DFT results

CaCr2(P2O7)2 in P1 by HSE → max abs(m) in Cr atomic spheres 2.45 μB
NiO9P2Sb in Pnma, No. 62 by HSE → max abs(m) in Ni atomic spheres 0.97 μB
O24P6SbV3 in P1, No. 1 by HSE → max abs(m) in V atomic spheres 0.79 μB
CeO6Sr2U in P2_1/c, No. 14 by HSE → max abs(m) in Ce atomic spheres 0.94 μB, max abs(m) in U atomic spheres 0.88 μB